Simulation summary

LaZn3Si in P4mm by LDA -> DOS near EF (about ±0.2 eV) 0.337 states/eV per atom
CoCrN2 in P63mc by LDA -> DOS near EF (about ±0.2 eV) 0.664 states/eV per atom